First-principles data

trigonal Ho2CN2O2 (P-3m1) by TASK (remark: other calculations of this phase find no net moment) -> magnetic moment 8.00 μB per formula unit